orthorhombic BaCeSn2S6 (Pmc21, no. 26); DFT-r2SCAN; E_coh per atom: 4.42 eV atom⁻¹; DOS at EF: 0.12 per eV per atom; bare linear specific-heat coefficient γb: 2.9 mJ/(mol K²); theoretical density: 4.78 g/cm³ [measured: density = 4.899 g/cm³ (orthorhombic, calculated from X-ray cell)]
CeNd5N6 (C2/m); DFT-r2SCAN; hull distance: 0.0 meV/atom; DOS at EF: 0.24 per eV per atom; bare linear specific-heat coefficient γb: 6.7 mJ/(mol K²); theoretical density: 7.77 g/cm³
tetragonal Co4Al3Si (P4/mmm, no. 123); PBEsol+DMFT; linear specific heat coefficient γ: 23.096 mJ/(mol K²)
double perovskite Ca2MgTeO6; DFT-r2SCAN; isochoric heat capacity CV at T = 50 K: 19 J/(mol K); isochoric heat capacity CV at T = 100 K: 70 J/(mol K); isochoric heat capacity CV at T = 200 K: 148 J/(mol K); isochoric heat capacity CV at T = 298 K: 189 J/(mol K); isochoric heat capacity CV at T = 600 K: 231 J/(mol K); isochoric heat capacity CV at T = 1000 K: 242 J/(mol K)